Simulation summary

| crystal | method | ⟨mh*⟩ [m_0] |
|---|---|---|
| β-SbBr₃ | r2SCAN+D3, averaged at 300 K | 1.902 |